First-principles data

PBE0 run on beta-N4Si3, C_Si–Vac_N pair (remark: C_Si–v_N(-3) can rearrange into a lower defect; C_Si–v_N can rearrange into a lower defect) finished: binding energy of the complex (positive if bound) for C_Si′′ + Vac_N′ ⇌ (C_Si–Vac_N)′′′ = 1.65 eV
DFT (r2SCAN) run on monoclinic PSb3Ti [Pm] finished: smallest first-neighbour distance of phosphorus = 2.434 Å, distance from P to its farthest first-shell neighbor = 2.823 Å
DFT (r2SCAN) run on cubic FeMoSb [F-43m] finished: intraband plasma frequency = 2.54 eV, Fermi velocity vF (rms) = 2.28 ×10⁵ m/s, electrical resistivity times electron MFP = 19.9 ×10⁻¹⁶ Ω m², degree of spin polarization of the current = 54 %
r2SCAN+SOC run on orthorhombic AsCu3S2Se2 [Fmm2], conduction electrons (remark: The undoped crystal's own electrons and holes change the coefficient by 10 μV/K or more up to 10²⁰ per cm³ at 300 K, up to 10²¹ at 600 K and up to 10²¹ at 900 K, and the second set's often at heavier doping and lower temperature too. Those values, of which some even have their sign reversed, hang on the overlap, and on giving electrons and holes the same relaxation time. r2SCAN can close a real gap) finished: S at carrier concentration 1e+18 cm⁻³ and T = 600 K = 44 uV/K, S at carrier concentration 1e+19 cm⁻³ and T = 600 K = 44 uV/K, S at carrier concentration 1e+20 cm⁻³ and T = 600 K = 38 uV/K, S at carrier concentration 1e+21 cm⁻³ and T = 600 K = -29 uV/K
r2SCAN+rVV10 run on tetragonal C6H10AuCl [P4_1] finished: ab-plane effective electron mass = 4.4 m0, electron effective mass me* along the c direction = 8.5 m0
DFT (r2SCAN) run on orthorhombic B4Fe6YZr [Pmmm] finished: DOS(EF) = 0.49 per eV per atom
DFT (r2SCAN) run on α-BaZn2As2 [Pnma] finished: Frohlich mass (hole) = 0.37 m0, me* (Fröhlich model) = 0.41 m0
DFT (r2SCAN) run on GaAs (100)/TaGe2 interface finished: areal energy density of the interface = 1.20 J m-2
DFT (r2SCAN) run on hexagonal Co2Se6Ta9 [P-62m] finished: E_f = -0.58 eV per atom
r2SCAN shifted to the HSE06 gap run on AgCuF3 [C2/m] finished: long-wavelength index of refraction = 1.77, high-frequency dielectric constant = 3.14, RI at 589 nm = 1.83, long-wavelength birefringence = 0.172, birefringence Δn at 589 nm = 0.229, νd = 14
r2SCAN+rVV10 with HSE06 band edges run on monoclinic Cd3SSe2 [Cc], S_Cd, Wyckoff site 4a, x = 0.02, y = 0.42, z = 0.01 finished: (2+/1+) CTL above the VBM = 0.08 eV, (2+/1+) CTL below the CBM = 1.61 eV, (1+/0) CTL above the VBM = 0.41 eV, (1+/0) CTL below the CBM = 1.28 eV, (0/1-) CTL above the VBM = 1.30 eV, (0/1-) CTL below the CBM = 0.39 eV
r2SCAN+SOC run on rhombohedral CaCoSi2 [R-3m] finished: orbital contribution to the Co magnetic moment with spins oriented along the c axis = 0.015 μB
r2SCAN+rVV10 run on monoclinic Br3Ca2O2 [C2/m] finished: density-of-states mass of conduction electrons = 12 m0, conduction band effective density of states Nc at room temperature = 1.1e+21 per cm³, energy offset of the next same-spin conduction band = 3.03 eV, effective mass of holes = 5.6 m0, mh* (DOS) = 10 m0, effective valence band density of states (300 K) = 8.3e+20 per cm³
r2SCAN+U run on triclinic CoMn2O12P3 [P-1] finished: average net Bader charge per Co atom = 1.52 e, average net Bader charge per Mn atom = 2.07 e, average net Bader charge per P atom = 3.90 e, average net Bader charge per O atom = -1.45 e
r2SCAN+rVV10 run on triclinic Cd2K11Sb5 [P-1] finished: number of electrons in occupied 3p states per K atom = 6.0, occupied K 3p band center relative to the valence band maximum = -14.62 eV, number of electrons in occupied 4d states per Cd atom = 10, occupied Cd 4d band center relative to the valence band maximum = -8.42 eV, number of electrons in occupied 5s states per Sb atom = 1.8, occupied Sb 5s band center relative to the valence band maximum = -7.66 eV
DFT (r2SCAN) run on monoclinic CNS2Sc4 [P2/m] finished: reflectivity for light of wavelength 450 nm = 31 %, reflectivity for light of wavelength 550 nm = 31 %, reflectivity for light of wavelength 633 nm = 25 %, reflectivity for light of wavelength 650 nm = 23 %
DFT (r2SCAN) run on orthorhombic Al4Y3 [Immm] finished: D_calc = 3.85 g/cm^3, E_hull (compound itself excluded from the hull) = 26 meV/atom, cohesion energy = 4.32 eV per atom, density of states at the Fermi level = 0.48 per eV per atom
r2SCAN+rVV10 run on triclinic C14H6Br4F4I2N6 [P-1] finished: convex hull distance ΔE_hull = 291 meV/atom, cohesion energy = 4.69 eV per atom, D_calc = 2.86 g/cm^3, SOC-corrected formation energy = -0.155 eV per atom
DFT (r2SCAN) run on monoclinic Cr4FeNaS8 [Cm] finished: net spin moment = 0.50 μB per atom
DFT (r2SCAN) run on monoclinic CuP3Si2 [Cc] finished: hole effective mass at 21° from the normal to the ab plane = 0.25 m0, hole band mass in a direction inclined at 21° to [100] = 0.71 m0, b-axis hole effective mass = 6.7 m0
LAK run on WAlO4 [Pmmm] finished: density of states within about 0.4 eV of the Fermi energy = 0.184 states/eV per atom
EV93 run on cubic FeGePt2 [Fm-3m] finished: calculated E_gap = 0.00 eV
DFT (r2SCAN) run on tetragonal Al2Ni2Sc [P4/nmm] finished: reflectance dip wavelength = 550 nm, R at the reflectance dip = 48 %
DFT (r2SCAN) run on Remeika phase Ca3Co4Sn13 finished: average phonon frequency of the Ca atoms = 153 cm⁻¹, average phonon frequency of the Co atoms = 189 cm⁻¹, average phonon frequency of the Sn atoms = 100 cm⁻¹